Crystal & Space group & Theory & Remark & ΔH$_{mix}$ relative to Tl$_2$ZrBr$_6$ (R$\bar{3}$) and Cs$_2$ZrBr$_6$ (R$\bar{3}$) [meV atom⁻¹] \\
\hline
CsTlZrBr$_6$ & R3 & rVV10 & doubtful: the cell and its end members may not have kept one structure & 7.211 \\